DFT results

Ni2P (Fm-3m) was studied in HSE06, where its unit cell volume (12 atoms) equals 139.5 Å³.
WNi2Zn (P4/mmm) was studied in r²SCAN, where its cell volume V equals 49.28 Å³ and its number of formula units Z equals 1.
In5PAs4 (I-4) was studied in LDA, where its unit cell volume (20 atoms) equals 536.4 Å³ and its volume per atom equals 26.82 Å³.
Within MACE-MPA-0+D3(BJ) (machine-learned potential), AlSbSSe3 (P1) (remark: doubtful: it relaxed to a cell whose proportions differ from the given one's by over 8%) is found to have a unit cell volume (6 atoms) of 158.5 Å³ and a volume per atom of 26.41 Å³.
Within r²SCAN, rhombohedral MnBO3 (R-3) is found to have a unit cell volume (hexagonal axes) of 269.7 Å³ and a number of atoms in the cell of 30.
Within r²SCAN, VB2N2 (P63/mmc) is found to have a unit cell volume (Z = 2) of 72.00 Å³.
tetragonal VMoPd8 (P4/m) was studied in SevenNet-0 (machine-learned potential), where its unit cell volume equals 151.4 Å³ and its number of atoms in the cell equals 10.
Within MACE-MPA-0 (machine-learned potential), tetragonal calcium carbide is found to have a unit cell volume of 98.18 Å³ and a number of atoms in the cell of 6.
Within r2SCAN+D3, Sr2ZnSn2OS6 (P-421m) is found to have a volume of the conventional unit cell of 588.2 Å³ and a number of formula units Z of 2.
Within r2SCAN+D4, C4N4Se (P21/m) is found to have a volume of the unit cell (18 atoms) of 327.8 Å³.
orthorhombic Ti2NbMoSi4 (Pmm2) was studied in MS2, where its unit cell volume equals 119.1 Å³ and its number of formula units Z equals 1.
alpha-cristobalite germanium dioxide was studied in SCAN, where its volume of the conventional unit cell equals 174.0 Å³, its number of formula units Z equals 4 and its volume per atom equals 14.50 Å³.
orthorhombic Pt3Ge2 (Cmcm) was studied in r²SCAN, where its unit cell volume (Z = 4) equals 323.6 Å³.
Within r²SCAN, tetragonal Ti2Ga5Ge (P4/nmm) is found to have a conventional cell volume of 248.0 Å³ and a number of atoms in the cell of 16.
tetragonal NaH2N (P-421m) was studied in r2SCAN+D3(BJ), where its unit cell volume (8 atoms) equals 74.21 Å³.
Within r²SCAN, trigonal GdYAg2O4 (P-3m1) is found to have a volume of the conventional unit cell (Z = 1) of 134.8 Å³ and a volume per atom of 16.85 Å³.